Computed values

When BaMgOSe in Pm is calculated with SevenNet-l3i5 (machine-learned potential), the unit-cell volume (Z = 4) is 386.5 Å³ and the volume per atom is 24.16 Å³.